First-principles data

Within DFT-r2SCAN, SnSr₄O₆ in R-3c, #167 is found to have a unit cell volume (hexagonal axes) of 1021 Å³ and a number of formula units Z of 6.

Al₃Ni₃NbTi in R3m, #160 was studied in DFT-PBEsol, where its cell volume (hexagonal axes) equals 323.0 Å³, its number of atoms in the cell equals 24 and its volume per atom equals 13.46 Å³.

Ag₃Hf in Pm-3m, #221 was studied in DFT (LDA), where its unit-cell volume equals 69.83 Å³ and its number of atoms in the cell equals 4.

BiY₂O₂ in I4/mmm, #139 was studied in MACE-MPA-0 (machine-learned potential), where its cell volume V (10 atoms) equals 205.4 Å³ and its volume per atom equals 20.54 Å³.

Be₃Sr₂O₅ in P321, #150 was studied in DFT-r2SCAN, where its unit cell volume (10 atoms) equals 124.0 Å³.

Within DFT-r2SCAN, AlGaScN₃ in I4mm, #107 is found to have a unit-cell volume of 118.1 Å³ and a number of atoms in the cell of 12.

Within PBE+D3(BJ), SnZnN₂ in P-6m2, #187 is found to have a unit-cell volume of 59.45 Å³ and a number of formula units Z of 1.

wurtzite TlAs was studied in DFT-r2SCAN, where its volume of the conventional unit cell (4 atoms) equals 123.1 Å³.

Within DFT-r2SCAN, TiMgO₃ in P2₁/c, #14 is found to have a unit cell volume of 198.6 Å³, a number of formula units Z of 4 and a volume per atom of 9.930 Å³.

Within PET-OMat-S (machine-learned potential), TaVCaSrO₆ in Pmmm, #47 is found to have a volume of the conventional unit cell (Z = 1) of 127.9 Å³.

rutile TiO₂ in P4₂/mnm, #136 was studied in DFT-PBEsol, where its volume of the conventional unit cell equals 62.06 Å³, its number of formula units Z equals 2 and its volume per atom equals 10.34 Å³.

Within DFT-HSE06, Nb₆HfC₂N₅ in Imm2, #44 is found to have a conventional cell volume (28 atoms) of 304.3 Å³.

Within DFT (LDA), CuIrO₄ in Cmmm, #65 (remark: doubtful) is found to have a conventional cell volume (Z = 2) of 119.2 Å³.

Au₂ScY₂ in P4/mbm, #127 was studied in DFT-r2SCAN, where its unit-cell volume (Z = 2) equals 240.2 Å³.

Ru₂CaSiGe in I4mm, #107 was studied in DFT-PBEsol, where its unit-cell volume (Z = 2) equals 171.2 Å³.

Within DFT-PBEsol, Cu₂IrReN₆ in R-3, #148 is found to have a unit-cell volume (hexagonal axes) of 303.1 Å³ and a number of atoms in the cell of 30.